Simulation summary

At the r2SCAN level, K2PbCr2O8 (No. 166) shows a distance to the convex hull of 0.0 meV/atom, an E_coh of 4.62 eV atom⁻¹, a density ρ of 4.40 g/cm^3 and a spin-orbit-corrected formation energy per atom of -1.958 eV atom⁻¹.

At the r²SCAN+rVV10 level, Cs2CuI3 (No. 15) shows a distance to the convex hull of 26 meV/atom, an E_coh of 2.92 eV atom⁻¹, a density ρ of 4.56 g/cm^3 and a spin-orbit-corrected formation energy per atom of -1.230 eV atom⁻¹.

According to r2SCAN, Ca2AlOsO6 (No. 14) has a distance to the convex hull of 0.0 meV/atom, an E_coh of 5.92 eV atom⁻¹, a density ρ of 6.05 g/cm^3 and a spin-orbit-corrected formation energy per atom of -2.633 eV atom⁻¹.

According to r2SCAN, K2SbF5 (No. 14) has a distance to the convex hull of 0.0 meV/atom, an E_coh of 3.91 eV atom⁻¹, a density ρ of 3.55 g/cm^3 and a spin-orbit-corrected formation energy per atom of -2.824 eV atom⁻¹.

At the r2SCAN level, Cs2Mg3NpF12 (R-3m) shows a distance to the convex hull of 30 meV/atom, an E_coh of 4.89 eV atom⁻¹, a density ρ of 4.51 g/cm^3 and a spin-orbit-corrected formation energy per atom of -3.699 eV atom⁻¹.

According to r²SCAN+U, murdochite-type Mg6MnO8 has a distance to the convex hull of 0.0 meV/atom and a density ρ of 3.73 g/cm^3.

According to r2SCAN, Rb2OsO2F4 (C2/m) has a distance to the convex hull of 0.0 meV/atom, an E_coh of 4.33 eV atom⁻¹, a density ρ of 5.28 g/cm^3 and a spin-orbit-corrected formation energy per atom of -2.250 eV atom⁻¹.

At the r²SCAN+rVV10 level, Tl3Bi3PuS8 (No. 166) shows a distance to the convex hull of 27 meV/atom, an E_coh of 3.61 eV atom⁻¹, a density ρ of 6.85 g/cm^3 and a spin-orbit-corrected formation energy per atom of -0.651 eV atom⁻¹.

At the r²SCAN+rVV10 level, Rb3Np3SnS8 (No. 166) shows a distance to the convex hull of 39 meV/atom, an E_coh of 4.66 eV atom⁻¹ and a density ρ of 5.03 g/cm^3.

At the r²SCAN+rVV10 level, LiHF (Fmmm) shows a distance to the convex hull of 58 meV/atom, an E_coh of 3.69 eV atom⁻¹ and a density ρ of 1.79 g/cm^3.

According to r2SCAN, PbRu(PO4)2 (C2/m) has a distance to the convex hull of 4 meV/atom, an E_coh of 5.15 eV atom⁻¹, a density ρ of 5.29 g/cm^3 and a spin-orbit-corrected formation energy per atom of -1.904 eV atom⁻¹.

At the r²SCAN+rVV10 level, Cs3TbTm2Se6 (No. 12) (remark: 4f levels left out) shows a distance to the convex hull of 2 meV/atom and a density ρ of 6.05 g/cm^3.

According to r²SCAN+rVV10, LiMgGa2Br5 (No. 36) has a distance to the convex hull of 101 meV/atom, an E_coh of 3.03 eV atom⁻¹ and a density ρ of 3.94 g/cm^3.

At the r²SCAN+rVV10 level, C16H20Cl2FeMnN6O2 (No. 2) shows a distance to the convex hull of 219 meV/atom, an E_coh of 4.71 eV atom⁻¹ and a density ρ of 1.83 g/cm^3.

At the r2SCAN level, ErTmO2(CN2) (P3m1) (remark: 4f levels left out) shows a distance to the convex hull of 0.0 meV/atom and a density ρ of 7.29 g/cm^3.

At the r²SCAN+rVV10 level, Fr2SiTe4 (No. 12) shows a distance to the convex hull of 0.0 meV/atom, a density ρ of 5.26 g/cm^3 and a spin-orbit-corrected formation energy per atom of -0.717 eV atom⁻¹.